DFT results

half-Heusler BiPdSc by r2SCAN => magnetic moment 0.00 μB/atom
PtI4 (space group I41/a) by r2SCAN+rVV10 => formation energy per atom -0.17 eV/atom; vs experiment: PtI4 (phase not stated): formation enthalpy -72.8 kJ/mol (298 K)